Computed values

According to HSE06, Al on Ga's site next to interstitial F in InGaZnO4 (P2/m) (an ordered alloy) (remark: Al_Ga–F_i(+1) can rearrange into a lower defect; Al_Ga–F_i can rearrange into a lower defect) has a transition level ε(+2/+1) measured from the VBM of 0.05 eV, a transition level ε(+2/+1) measured down from the CBM of 2.94 eV, a transition level ε(+1/0) measured from the VBM of 0.41 eV and a transition level ε(+1/0) measured down from the CBM of 2.57 eV.
At the PBEsol level, Ni₂TiGe (P6₃/mmc) shows a lowest zone-center optical phonon frequency (negative if imaginary) of 100.7 cm⁻¹, an ab-plane electron-phonon resistivity at 300 K of 28.30 μΩ-cm, a phonon-limited electrical resistivity ρc at 300 K of 91.65 μΩ-cm, an electron-phonon mass enhancement parameter λ of 0.386 and an electron mean free path λ (300 K) of 5.518 nm.
At the r²SCAN + spin-orbit coupling level, IrLiNa₂Cl₆ (R3) shows an electronic band gap at the r2SCAN+SOC level of 2.45 eV.
According to r2SCAN, Sc2Zn16Si (R3m) has a reflectivity at 450 nm of 65 %, a reflectivity at 550 nm of 60 %, a reflectivity at 633 nm of 59 % and a reflectivity at 650 nm of 59 %.
At the HSE06+D3 level, InSiTe₃ (R3̄) shows a calculated lowest direct bandgap of 1.28 eV, a volumetric mass density of 6.03 g/cm³ and a decomposition energy (negative if stable) of -60 meV atom⁻¹.
At the r²SCAN+rVV10 level, C₁₄H₂₂Cl₄N₂NiO₁₀ (P1̄) shows an electron effective mass along a of 15 m₀.
At the PBEsol level, RuLa₂Ba (R3m) shows a lattice constant a of 4.157 angstrom, a lattice parameter c of 29.09 angstrom, a volumetric mass density of 5.905 g/cm³ and an average nearest-neighbor distance of 3.129 angstrom.
According to MACE-MPA-0 (machine-learned potential), ZnNi₂IrSc₄ (R3̄m) has a polycrystalline shear modulus in the Voigt-Reuss-Hill approximation of 47.76 GPa, a Young's modulus (Voigt–Reuss–Hill average) of 124.7 GPa, a C11 of 168.8 GPa, a C12 of 76.15 GPa, a C13 of 73.98 GPa and a C33 of 174.8 GPa.
According to r2SCAN, SrRhZnSi2 (I-4m2) has a L* of 65, a redness (a*) of 1, a CIE b* of -8 and a metric chroma C*ab of 8.
At the PBEsol level, Rb2K2Ag2AsP (Pm) (remark: doubtful) shows a mean clamped-ion dielectric constant of 6.826 and a zero-frequency electronic refractive index (directional average) of 2.613.
At the r²SCAN+rVV10 level, C2H10N2O8P2Zn2 (C2/c) shows an electron effective mass for density of states calculations of 0.65 m₀, a CB effective density of states at 300 K of 1.3e+19 per cm³, a CB1–CB2 separation of 2.13 eV, an effective hole mass of 3.7 m₀, a hole density-of-states effective mass of 6.7 m₀ and a 300 K effective density of valence-band states NV of 4.3e+20 per cm³.
According to HSE06@PBE, ordered In₀.₅Al₀.₅P₀.₅As₀.₅ (Pmm2) ([001] axis strained uniaxially by +1.5%) has a calculated smallest direct gap of 1.754 eV.